DFT results

We ran r2SCAN on CoIrVW (Pmmm) and found that its V 3d PDOS per atom integrated over occupied states is 3.9, its barycentre of the filled part of the V 3d band referenced to the Fermi energy is -2.04 eV, its W 5d PDOS per atom integrated over occupied states is 5.0, its barycentre of the filled part of the W 5d band referenced to the Fermi energy is -3.04 eV, its Co 3d PDOS per atom integrated over occupied states is 7.8 and its barycentre of the filled part of the Co 3d band referenced to the Fermi energy is -2.04 eV.